First-principles data

LaRhSi<sub>2</sub> (P2<sub>1</sub>/m) | r²SCAN | mean Bader charge on lanthanum atoms: 1.46 e | mean Bader charge on rhodium atoms: -1.15 e | mean Bader charge on silicon atoms: -0.15 e
HgZnTe<sub>2</sub> (Cm) | r²SCAN+rVV10 | mean Bader charge on mercury atoms: 0.17 e | mean Bader charge on zinc atoms: 0.60 e | mean Bader charge on tellurium atoms: -0.38 e
Sr2(OH)2ICl (P3m1) | r²SCAN | mean Bader charge on strontium atoms: 1.62 e | mean Bader charge on oxygen atoms: -1.37 e | mean Bader charge on hydrogen atoms: 0.55 e | mean Bader charge on iodine atoms: -0.77 e | mean Bader charge on chlorine atoms: -0.83 e
SrTaON<sub>2</sub> (C2/m) | r²SCAN | mean Bader charge on strontium atoms: 1.57 e | mean Bader charge on tantalum atoms: 2.60 e | mean Bader charge on oxygen atoms: -1.33 e | mean Bader charge on nitrogen atoms: -1.42 e
Nb<sub>2</sub>RhTe<sub>6</sub> (C2/m) | r²SCAN+rVV10 | mean Bader charge on rhodium atoms: -0.18 e | mean Bader charge on niobium atoms: 1.10 e | mean Bader charge on tellurium atoms: -0.34 e
Sr2YNbO6 (P21/c) | r²SCAN | mean Bader charge on strontium atoms: 1.62 e | mean Bader charge on yttrium atoms: 2.21 e | mean Bader charge on niobium atoms: 2.87 e | mean Bader charge on oxygen atoms: -1.39 e
BaLaPd<sub>2</sub>Sb<sub>2</sub> (P-3m1) | r²SCAN+rVV10 | mean Bader charge on barium atoms: 1.32 e | mean Bader charge on lanthanum atoms: 1.65 e | mean Bader charge on palladium atoms: -0.78 e | mean Bader charge on antimony atoms: -0.70 e
BaSrMnCu2As2O2 (I4mm) | r²SCAN | mean Bader charge on barium atoms: 1.41 e | mean Bader charge on strontium atoms: 1.49 e | mean Bader charge on manganese atoms: 1.42 e | mean Bader charge on copper atoms: 0.18 e | mean Bader charge on arsenic atoms: -0.96 e | mean Bader charge on oxygen atoms: -1.37 e
NbBi<sub>2</sub> (C2/m) | r²SCAN+rVV10 | mean Bader charge on niobium atoms: 0.83 e | mean Bader charge on bismuth atoms: -0.41 e
MgNiRhSb (F-43m) | r²SCAN | mean Bader charge on magnesium atoms: 1.62 e | mean Bader charge on nickel atoms: -0.40 e | mean Bader charge on rhodium atoms: -1.17 e | mean Bader charge on antimony atoms: -0.05 e
C<sub>10</sub>H<sub>10</sub>N<sub>2</sub>O<sub>2</sub>S (Cc) | r²SCAN+rVV10 | mean Bader charge on carbon atoms: 0.36 e | mean Bader charge on hydrogen atoms: 0.12 e | mean Bader charge on oxygen atoms: -1.19 e | mean Bader charge on nitrogen atoms: -1.31 e | mean Bader charge on sulfur atoms: 0.19 e
Ca<sub>2</sub>Ni<sub>3</sub>AlGe<sub>4</sub> (P-4m2) | r²SCAN | mean Bader charge on calcium atoms: 1.38 e | mean Bader charge on nickel atoms: -0.48 e | mean Bader charge on aluminum atoms: 1.70 e | mean Bader charge on germanium atoms: -0.76 e
CaV2O6·4H2O (P-1) | r²SCAN | mean Bader charge on calcium atoms: 1.69 e | mean Bader charge on vanadium atoms: 2.27 e | mean Bader charge on oxygen atoms: -1.12 e | mean Bader charge on hydrogen atoms: 0.62 e
Nb(O<sub>2</sub>)F<sub>5</sub> (Imm2) | r²SCAN+rVV10 | mean Bader charge on niobium atoms: 3.12 e | mean Bader charge on oxygen atoms: 0.00 e | mean Bader charge on fluorine atoms: -0.62 e
PaBrCl<sub>3</sub> (C2/m) | r²SCAN+rVV10 | mean Bader charge on protactinium atoms: 2.48 e | mean Bader charge on bromine atoms: -0.57 e | mean Bader charge on chlorine atoms: -0.64 e
Pd<sub>3</sub>BiP (Pnma) | r²SCAN | mean Bader charge on palladium atoms: -0.13 e | mean Bader charge on bismuth atoms: 0.45 e | mean Bader charge on phosphorus atoms: -0.07 e
K<sub>2</sub>LiAlH<sub>6</sub> (R-3m) | r²SCAN | mean Bader charge on potassium atoms: 0.80 e | mean Bader charge on lithium atoms: 0.88 e | mean Bader charge on aluminum atoms: 2.34 e | mean Bader charge on hydrogen atoms: -0.80 e
Hf2CoRh (Fm-3m) | r²SCAN | mean Bader charge on hafnium atoms: 1.51 e | mean Bader charge on cobalt atoms: -1.02 e | mean Bader charge on rhodium atoms: -2.00 e
TmAgP<sub>2</sub>Se<sub>6</sub> (P-31c) | r²SCAN+rVV10 | mean Bader charge on silver atoms: 0.36 e | mean Bader charge on thulium atoms: 1.88 e | mean Bader charge on phosphorus atoms: 0.43 e | mean Bader charge on selenium atoms: -0.52 e
NbFeNiRu (Pmmm) | r²SCAN | mean Bader charge on niobium atoms: 1.19 e | mean Bader charge on iron atoms: 0.12 e | mean Bader charge on nickel atoms: -0.50 e | mean Bader charge on ruthenium atoms: -0.81 e
Y<sub>4</sub>Te<sub>5</sub>Se (C2/m) | r²SCAN+rVV10 | mean Bader charge on yttrium atoms: 1.86 e | mean Bader charge on tellurium atoms: -1.20 e | mean Bader charge on selenium atoms: -1.46 e
Mg<sub>3</sub>WN<sub>4</sub> (Pmn2<sub>1</sub>) | r²SCAN | mean Bader charge on magnesium atoms: 1.71 e | mean Bader charge on tungsten atoms: 2.48 e | mean Bader charge on nitrogen atoms: -1.90 e
BaNi<sub>2</sub>Al<sub>3</sub> (Cmcm) | r²SCAN | mean Bader charge on barium atoms: 1.02 e | mean Bader charge on nickel atoms: -2.09 e | mean Bader charge on aluminum atoms: 1.05 e
Ca<sub>6</sub>PtAg (Amm2) | r²SCAN | mean Bader charge on calcium atoms: 1.00 e | mean Bader charge on platinum atoms: -3.11 e | mean Bader charge on silver atoms: -2.89 e